Simulation summary

crystal  symmetry  system  method  remark  result
C₁₀H₁₆CdN₆NiO₂  No. 15  -  r²SCAN+rVV10  -  ΔE_hull 220 meV per atom; cohesive energy per atom 4.46 eV/atom; mass per unit volume 1.90 g/cm³
Ruddlesden-Popper distrontium titanate  No. 139  (001) slab, 12.5 Å thin film  TPSS  -  surface ionisation energy 4.03 eV
K₂Cu₃(SeO₃)₄  No. 2  (001) slab, Se termination above 2 O, from the bulk band edges  HSE06  -  CBM depth below vacuum 3.92 eV
Pd₃BiP  No. 74  -  r²SCAN  -  N(E_F) 0.35 per eV per atom
Sc₆Si₂BiSe₃  No. 12  -  r²SCAN  -  first-neighbor distance r(Sc–Si) 2.68 Å; first-neighbor distance r(Sc–Se) 2.72 Å; first-neighbor distance r(Sc–Bi) 2.88 Å
Pb₂Sb₂S₅  No. 62  -  r²SCAN+rVV10  -  rate of change of the band gap with pressure -32.1 meV/GPa; calculated dE_g/d ln V 1.08 eV; calculated a_V (lowest direct gap) 0.80 eV; bulk modulus 33.6 GPa
Y₃O₂(SeO₃)₂Cl  No. 62  evaluated at temperature T = 300 K  r²SCAN  -  κ_L ∥ a (within one 100 nm grain) 1.6 W/m-K; single-grain lattice thermal conductivity κ_l (b axis, 100 nm grain) 1.3 W/m-K; phonon thermal conductivity in the c direction inside one 100 nm grain 1.5 W/m-K
YSc3Ni8  P3m1  -  r²SCAN  -  bulk modulus B 146 GPa
CePt₂GeSi  No. 129  -  r²SCAN  -  Ce-5d N(E_F) per eV per Ce atom 0.58; Ce-4f N(E_F) per eV per Ce atom 0.86; Pt-5d N(E_F) per eV per Pt atom 0.32; Ge-4s N(E_F) per eV per Ge atom 0.088; Ge-4p N(E_F) per eV per Ge atom 0.24; Si-3p N(E_F) per eV per Si atom 0.43
crystalline Os3Hf on amorphous Al2O3 with 7 O/nm² between them  -  -  r²SCAN  a learned potential made the glass; this method failed its lab check  effective gate work function φ_m,eff 4.813 eV
potassium hexafluoroiridate(IV) (K₂IrF₆)  No. 164  -  r²SCAN  -  ΔE_hull 0.0 meV per atom; cohesive energy per atom 3.99 eV/atom; mass per unit volume 4.84 g/cm³; formation energy with SOC -2.453 eV/atom; cohesive energy per atom with spin-orbit coupling (SOC) 3.94 eV/atom
RhPd₂Cu  No. 123  -  r²SCAN+SOC  -  magnetic polarization J (spin only) 0.40 T